Computed values

We ran r2SCANh on thio-LISICON Li4GeS4 and found that its formation energy is -1.23 eV/atom.

We ran r2SCAN+rVV10 on monoclinic FeTiTe3 (#11) and found that its formation energy is -0.51 eV/atom.

When V2Ru3Ir3 (R-3m) (1 + 1 superlattice) is calculated with MACE-MPA-0 (machine-learned potential), the formation energy is -0.30 eV/atom.

In experiments on Mn2B (I4/mcm), the formation enthalpy is -91.6 kJ/mol (tetragonal, 298 K). When tetragonal Mn2B (#140) is calculated with r2SCAN+rVV10, the formation energy is -0.31 eV/atom.

When orthorhombic K2HgI3Br (#40) is calculated with r2SCAN+rVV10, the formation energy is -1.19 eV/atom.

We ran MACE-MPA-0+D3(BJ) (machine-learned potential) on rhombohedral In6NP4As (#146) and found that its formation energy is -0.12 eV/atom.

Measurements on HoN (Fm-3m) find a formation enthalpy of -356 kJ/mol (rock salt). We ran r2SCANh on HoN (Fm-3m) and found that its formation energy is -2.04 eV/atom.

When tetragonal Na2HgSnSe4 (#121) is calculated with DFT-PBEsol, the formation energy is -0.61 eV/atom.

When trigonal PdNi2Cu2In (#156) is calculated with r2SCAN-L, the formation energy is -0.04 eV/atom.

When rhombohedral NiWF6 (#148) is calculated with rev-vdW-DF2 (remark: doubtful: it includes the strain energy of another functional's geometry), the formation energy is -2.18 eV/atom.

When trigonal TaBS (#164) is calculated with r2SCAN+rVV10, the formation energy is -1.04 eV/atom.

When rhombohedral Ba2PdIr3O12 (#166) is calculated with DFT (r2SCAN), the formation energy is -1.31 eV/atom.

When monoclinic Hf4Si5Ge3 (#8) is calculated with hybrid DFT (HSE06), the formation energy is -0.54 eV/atom.

We ran DFT (r2SCAN) on tetragonal LaCo2SiAs (#107) and found that its formation energy is -0.74 eV/atom.

We ran DFT (r2SCAN) on cubic V4Co4SiGe3 (#215) and found that its formation energy is -0.42 eV/atom.

When tetragonal FeCo2 (#139) is calculated with DFT (r2SCAN), the formation energy is -0.14 eV/atom.